compound, space group, case, method, density of states within about 0.4 eV of the Fermi energy [states/eV per atom]
TaAu5, P4/mmm, "neutral V_Au defect (site 3 of 3), 24 atoms/cell", r²SCAN-L, 0.487